{"formula": "Ba3GeS5", "sg": "I4/mcm, tetragonal", "xc": "r2SCAN+rVV10", "VBM-referenced center of mass of the occupied S 3p partial DOS [eV]": -2.06}
{"formula": "KUI2Br8", "sg": "P-1, triclinic", "xc": "r2SCAN+rVV10", "VBM-referenced center of mass of the occupied I 5p partial DOS [eV]": -1.21, "number of electrons in occupied 4p states per Br atom": 5.2, "VBM-referenced center of mass of the occupied Br 4p partial DOS [eV]": -2.08}
{"formula": "NaBaPuCl6", "sg": "P-31c, trigonal", "xc": "r2SCAN+U", "VBM-referenced center of mass of the occupied Cl 3p partial DOS [eV]": -2.66}
{"formula": "KMgAlSb2", "sg": "C2/m, monoclinic", "xc": "r2SCAN+rVV10", "VBM-referenced center of mass of the occupied Sb 5p partial DOS [eV]": -1.95}
{"formula": "Ba2Te2S5", "sg": "P-1", "xc": "r2SCAN+rVV10", "VBM-referenced center of mass of the occupied S 3p partial DOS [eV]": -2.55}
{"formula": "GeSeBr", "sg": "C2/m, monoclinic", "xc": "r2SCAN+rVV10", "VBM-referenced center of mass of the occupied Br 4p partial DOS [eV]": -2.44}
{"formula": "Pb3MnBr6Cl2", "sg": "C2/m, monoclinic", "xc": "r2SCAN+U+rVV10", "VBM-referenced center of mass of the occupied Br 4p partial DOS [eV]": -1.73, "number of electrons in occupied 3p states per Cl atom": 5.5, "VBM-referenced center of mass of the occupied Cl 3p partial DOS [eV]": -2.16}
{"formula": "Ag2BiAuCl6", "sg": "P1", "xc": "r2SCAN+rVV10", "VBM-referenced center of mass of the occupied Au 5d partial DOS [eV]": -2.55, "number of electrons in occupied 3p states per Cl atom": 5.5, "VBM-referenced center of mass of the occupied Cl 3p partial DOS [eV]": -2.88}
{"formula": "Tl2OsBr2Cl4", "sg": "C2/m, monoclinic", "xc": "r2SCAN+rVV10", "VBM-referenced center of mass of the occupied Br 4p partial DOS [eV]": -2.94, "number of electrons in occupied 3p states per Cl atom": 5.3, "VBM-referenced center of mass of the occupied Cl 3p partial DOS [eV]": -3.48}
{"formula": "Ba2CeSnS6", "sg": "P21/c, monoclinic", "xc": "r2SCAN+rVV10", "VBM-referenced center of mass of the occupied Sn 5s partial DOS [eV]": -7.91, "number of electrons in occupied 5p states per Sn atom": 2.0, "number of electrons in occupied 3p states per S atom": 4.8, "VBM-referenced center of mass of the occupied S 3p partial DOS [eV]": -1.43}
{"formula": "TlScPuBr6", "sg": "P-31c, trigonal", "xc": "r2SCAN+U", "VBM-referenced center of mass of the occupied Pu 5f partial DOS [eV]": -0.71, "number of electrons in occupied 4p states per Br atom": 5.4, "VBM-referenced center of mass of the occupied Br 4p partial DOS [eV]": -4.79}
{"formula": "CsHoZnSe3", "sg": "Cmcm, orthorhombic", "xc": "r2SCAN+rVV10", "VBM-referenced center of mass of the occupied Se 4p partial DOS [eV]": -1.82}
{"formula": "KPuSn2Cl8", "sg": "P-1, triclinic", "xc": "r2SCAN+U", "VBM-referenced center of mass of the occupied Sn 5s partial DOS [eV]": -4.60, "number of electrons in occupied 5p states per Sn atom": 1.3, "number of electrons in occupied 3p states per Cl atom": 5.5, "VBM-referenced center of mass of the occupied Cl 3p partial DOS [eV]": -2.54}
{"formula": "AgInTe2", "sg": "P-4m2, tetragonal", "xc": "r2SCAN+rVV10", "VBM-referenced center of mass of the occupied Te 5s partial DOS [eV]": -11.33, "number of electrons in occupied 5p states per Te atom": 4.5, "VBM-referenced center of mass of the occupied Te 5p partial DOS [eV]": -2.73}
{"formula": "AuTeBr7", "sg": "P-1, triclinic", "xc": "r2SCAN+rVV10", "VBM-referenced center of mass of the occupied Br 4p partial DOS [eV]": -1.76}
{"formula": "K2Ce2MgSe6", "sg": "C2/m, monoclinic", "xc": "r2SCAN+rVV10", "VBM-referenced center of mass of the occupied Se 4p partial DOS [eV]": -1.08}